Fe$_{3}$Si (space group #225)
functional: PBEsol
net magnetic moment: 4.79 μB/formula unit

CrB-type CoY (space group #63)
functional: r2SCAN
total magnetic moment: 0.00 μB per formula unit